According to DFT-r2SCAN, Ti2AlN (#194) has a volume of the unit cell of 104.5 Å³ and a number of atoms in the cell of 8. According to DFT-r2SCAN, HfV2WO10 (#75) has a unit-cell volume (Z = 1) of 188.1 Å³. According to r²SCAN+U, ScTi3O6 (#11) has a cell volume of 422.0 Å³ and a number of formula units Z of 4. At the DFT-r2SCAN level, RuGe4 (#152) shows a unit cell volume (Z = 3) of 261.0 Å³ and a volume per atom of 17.40 Å³. At the DFT (LDA) level, Cd2AlPN4 (#31) shows a conventional cell volume of 188.0 Å³ and a number of formula units Z of 2. At the r²SCAN+rVV10 level, Li2BaBi2 (#139) shows a conventional cell volume (Z = 2) of 286.4 Å³. According to LAK, A15 V3Pd has a cell volume (Z = 2) of 114.0 Å³. At the DFT-r2SCAN level, Ta3Si (#82) shows a cell volume of 538.2 Å³ and a number of atoms in the cell of 32. At the optB86b-vdW level, AlBN2 (#187) shows a cell volume V (Z = 1) of 44.43 Å³. At the DFT-PBEsol level, V8Cr (I4/mmm) shows a cell volume V of 229.0 Å³ and a number of formula units Z of 2. At the rev-vdW-DF2 level, SnSiO4 (#65) shows a conventional cell volume of 123.1 Å³ and a number of formula units Z of 2. According to PET-MAD-S 1.6 (machine-learned potential), Ge4SSeTe2 (#160) has a volume of the conventional unit cell (hexagonal axes) of 601.3 Å³, a number of formula units Z of 3 and a volume per atom of 25.05 Å³. According to MACE-MPA-0+D3(BJ) (machine-learned potential), Ge2CO6 (C2) has a unit cell volume of 205.8 Å³ and a number of atoms in the cell of 18. At the rVV10 level, SnGeSSe (#6) shows a cell volume (16 atoms) of 410.5 Å³ and a volume per atom of 25.66 Å³. According to rVV10+U, YUO4 (P4/mmm) has a volume of the conventional unit cell (Z = 1) of 79.31 Å³. According to DFT-PBE, zinc-blende cadmium sulphide (#216) has a unit cell volume (8 atoms) of 207.2 Å³. According to DFT-r2SCAN, CsSrRh4As4 (#123) has a unit cell volume of 219.9 Å³ and a number of formula units Z of 1. According to PBE+U, Mn3FeF10 (#14) has a unit-cell volume of 388.9 Å³ and a number of formula units Z of 2. According to DFT (LDA), SrAuO2 (#12) has a unit cell volume (16 atoms) of 238.5 Å³ and a volume per atom of 14.91 Å³. According to DFT-HSE06, Zr2AuCu (#65) has a unit cell volume (Z = 2) of 149.0 Å³. At the PET-MAD-S 1.6 (machine-learned potential) level, BaCa2F6 (#164) shows a unit cell volume (9 atoms) of 140.0 Å³. At the DFT-HSE06 level, SrAgPtSi2 (#119) shows a unit cell volume of 190.6 Å³, a number of atoms in the cell of 10 and a volume per atom of 19.06 Å³. According to r²SCAN+SOC, SrAu2Si2 (I4/mmm) has a unit-cell volume (Z = 2) of 197.2 Å³. At the vdW-DF3-opt2 level, SiAsS (#52) shows a volume of the conventional unit cell of 547.7 Å³ and a number of atoms in the cell of 24. At the r²SCAN+U level, MnNbO4 (#12) shows a cell volume V of 308.9 Å³ and a number of atoms in the cell of 24. According to PET-OMAD-S (machine-learned potential), B4P3Bi (#121) has a unit cell volume of 210.8 Å³ and a number of formula units Z of 2. At the WC level, K4Na2PAs (#187) shows a volume of the unit cell of 247.2 Å³, a number of atoms in the cell of 8 and a volume per atom of 30.90 Å³. According to HSE12s+SOC, In3AlS6 (#146) has a conventional cell volume (hexagonal axes, 30 atoms) of 618.2 Å³. At the SevenNet-0 (machine-learned potential) level, Ni3AgIn2 (#107) shows a cell volume (12 atoms) of 195.8 Å³ and a volume per atom of 16.32 Å³. According to DFT-PBEsol, LiGe2As3 (#44) has a unit cell volume (12 atoms) of 274.0 Å³. According to r²SCAN+D4, Bi3CdO5I (#4) has a cell volume of 402.8 Å³, a number of formula units Z of 2 and a volume per atom of 20.14 Å³. According to DFT-HSE06, cadmium diarsenide (#33) has a cell volume V (Z = 4) of 330.4 Å³.